CaCu5-type LaNi₅ by optB86b-vdW => volume of the unit cell (6 atoms) 84.12 Å³, volume per atom 14.02 Å³
BaCaSe₂ (P6₃/mmc, No. 194) by r2SCAN => unit cell volume (8 atoms) 247.1 Å³
Zn2Mo3O8 (P63mc) by RPBE => conventional cell volume (26 atoms) 302.4 Å³, volume per atom 11.63 Å³
Cu₂ZnAsS₄ (I4̄2m, No. 121) by r2SCAN => volume of the unit cell 308.6 Å³, number of atoms in the cell 16